DFT results

| Formula | Symmetry | System | Method | Result |
|---|---|---|---|---|
| ordered MgIn<sub>0.8</sub>Al<sub>0.2</sub> | P4/mmm | - | DFT (r2SCAN) | D<sub>calc</sub> 4.58 g/cm³ |
| K2MgH4 | I4/mmm | Sc on Mg's site, in equilibrium with the phases into which the crystal would decompose | r2SCAN with HSE06 band edges | formation energy with the Fermi level at midgap 0.71 eV |
| Na<sub>4</sub>SrHg<sub>3</sub>F<sub>12</sub> | Im-3 | - | hybrid DFT (HSE06) | calculated smallest valence-to-conduction band separation at the same k-point 3.98 eV; calculated band gap including spin-orbit coupling 3.87 eV; calculated lowest direct energy gap with spin–orbit effects 3.90 eV |
| ordered GeSe<sub>0.5</sub>S<sub>0.5</sub> | P2<sub>1</sub>/m | - | r2SCAN+rVV10 shifted to the HSE06 gap | n(0) 3.40; high-frequency dielectric constant ε<sub>∞</sub> 11.5; RI at 589 nm 4.26; long-wavelength birefringence 0.070; Δn(589 nm) 0.377; direct absorption edge (α = 1 μm⁻¹) 1.73 eV |
| La<sub>3</sub>ZnO | Imma | - | r2SCAN+rVV10 | highest lattice vibrational frequency 357 1/cm; centroid of the phonon DOS 139 1/cm; Debye temperature θ<sub>D</sub> from the average phonon frequency 267 K; largest phonon band gap 117 1/cm; phonon zero-point energy E<sub>ZP</sub> 25.9 meV/atom; constant-volume specific heat capacity at 298 K 0.237 kJ/(kg K) |
| C<sub>8</sub>H<sub>18</sub>S<sub>2</sub>Te | C2/c | - | r2SCAN+rVV10 | ΔE<sub>hull</sub> 34 meV/atom; cohesive energy 4.04 eV/atom; D<sub>calc</sub> 1.75 g/cm³; heat of formation with spin-orbit effects included -0.165 eV/atom |
| Y<sub>2</sub>MgAl<sub>2</sub> | P4/mbm | - | DFT (r2SCAN) | V/N 24.5 Å^3/atom |
| CuMg<sub>2</sub>GaS<sub>4</sub> | I-42m | - | DFT (r2SCAN) | frequency of the most intense IR-active phonon 355 1/cm; maximum IR mode intensity 840 km/mol; ΣI_IR 2510 km/mol; ω<sub>LO</sub>,max 424 1/cm |